Calculated properties

Compound & Symmetry & Method & Result \\
\hline
Ga₂PAs & Pca2₁, #29 & DFT (PBEsol) & conventional cell volume 312.5 Å³; number of formula units Z 4 \\
Al2In2BP5 & Cm & DFT (PBE) & conventional cell volume (20 atoms) 413.3 Å³ \\
AuKTeSe₂ & C2/c, #15 & PBEsol+D3 & conventional cell volume 537.0 Å³; number of formula units Z 4 \\
AgW₄ & I4/mmm, #139 & MACE-MPA-0 (machine-learned potential) & conventional cell volume 163.6 Å³; number of formula units Z 2; volume per atom 16.36 Å³ \\
PtZn4Ag4 & Cm & r2SCAN meta-GGA & conventional cell volume 280.7 Å³; number of formula units Z 2; volume per atom 15.59 Å³ \\
Mn5PtSn2 & P-4m2 & r2SCAN meta-GGA & conventional cell volume (Z = 1) 130.3 Å³ \\
ordered In₀.₆Ga₀.₂Al₀.₂Sb & Cm, #8 & SevenNet-l3i5 (machine-learned potential) & conventional cell volume (20 atoms) 675.8 Å³ \\
PbCsF₃ & Amm2, #38 & r2SCAN+rVV10 & conventional cell volume 217.6 Å³; number of formula units Z 2 \\
GaSr₂SbO₆ & I4/m, #87 & r2SCAN meta-GGA & conventional cell volume (Z = 2) 244.0 Å³ \\
GaAlBi₂ScN₅ & Cm, #8 & HSE06 hybrid DFT & conventional cell volume 295.3 Å³; number of formula units Z 2 \\
PtP₂SnSe₆ & C2, #5 & rev-vdW-DF2 & conventional cell volume (20 atoms) 523.3 Å³ \\
CaMgP2Se6 & R3 & HSE06+D3 & conventional cell volume (hexagonal axes, Z = 3) 781.2 Å³ \\
CuPt₆IrSi₄ & P4̄3m, #215 & r2SCAN meta-GGA & conventional cell volume (Z = 1) 181.6 Å³ \\
HfFe4Si2 & Pnnm & r2SCAN meta-GGA & conventional cell volume 181.7 Å³; number of atoms in the cell 14 \\
MgNi2-type Zn₂Ta & - & r2SCAN meta-GGA & conventional cell volume 349.0 Å³; number of formula units Z 8 \\
CrWO4 & Cmmm & r2SCAN+U & conventional cell volume (Z = 4) 256.1 Å³ \\
In₂ZnRh₄Fe & P4/mmm, #123 & r2SCAN meta-GGA & conventional cell volume (Z = 1) 119.2 Å³ \\
As2SeS2 & P21/c & r2SCAN+D4 & conventional cell volume 489.6 Å³; number of formula units Z 4; volume per atom 24.48 Å³ \\
Bi₂SrTe₄ & R3̄m, #166 & r2SCAN+rVV10 & conventional cell volume (hexagonal axes, Z = 3) 751.2 Å³; volume per atom 35.77 Å³ \\
Rb₃ClBr₂ & P3̄m1, #164 & HSE06 hybrid DFT & conventional cell volume 243.1 Å³; number of atoms in the cell 6 \\
Pt₂TaSeS₄Te & Cm, #8 & HSE06+D3(BJ) & conventional cell volume (18 atoms) 349.3 Å³; volume per atom 19.40 Å³ \\
AlB2As3 & P-3m1 & PBE+D3(BJ) & conventional cell volume (12 atoms) 194.9 Å³ \\
C₂H₁₀N₂O₅ & P2₁2₁2, #18 & r2SCAN+D3(BJ) & conventional cell volume 298.8 Å³; number of formula units Z 2; volume per atom 7.863 Å³ \\
Rh₂SrB₂N & I4/mmm, #139 & SevenNet-l3i5 (machine-learned potential) & conventional cell volume (Z = 2) 156.7 Å³ \\
PbHgSe₂ & P4̄m2, #115 & HSE06 hybrid DFT & conventional cell volume 138.4 Å³; number of formula units Z 1 \\
Al₂CuMn & I4/mmm, #139 & r2SCAN meta-GGA & conventional cell volume 107.3 Å³; number of formula units Z 2 \\
Sc3SeS2 & P-3m1 & r2SCAN meta-GGA & conventional cell volume (6 atoms) 111.2 Å³ \\
BaO & P4₂/mnm, #136 & r2SCAN meta-GGA & conventional cell volume (Z = 4) 216.5 Å³; volume per atom 27.06 Å³ \\
PtPdNiCr & I4̄m2, #119 & r2SCAN meta-GGA & conventional cell volume 109.2 Å³; number of formula units Z 2 \\
Au4Si & Im-3m & DFT (PBEsol) & conventional cell volume (Z = 2) 188.9 Å³; volume per atom 18.89 Å³ \\
SnPt₁₀Ge & P1̄, #2 & r2SCAN+SOC & conventional cell volume 187.6 Å³; number of formula units Z 1 \\
Ru₂LaSiP & I4mm, #107 & r2SCAN meta-GGA & conventional cell volume (Z = 2) 174.7 Å³; volume per atom 17.47 Å³ \\